We ran r2SCAN+rVV10 on Ag2HgS4Sn (space group I-42m, no. 121) (remark: without LO-TO splitting) and found that its ω_max(Γ) is 341 cm⁻¹. When C2Mn2Y (space group Fddd, no. 70) is calculated with DFT (r2SCAN), the bulk elastic modulus is 135 GPa. When Sr4CdS5 (space group I4/mmm) is calculated with DFT (PBEsol), the atomic volume is 25 A^3/atom. When Li3SmTb2Te6 (space group C2/m) is calculated with r2SCAN+rVV10 (remark: 4f levels left out), the ΔE_hull is 0.0 meV atom⁻¹, the density is 6.03 g cm⁻³ and the formation energy E_f calculated with spin–orbit coupling (SOC) is -1.516 eV/atom.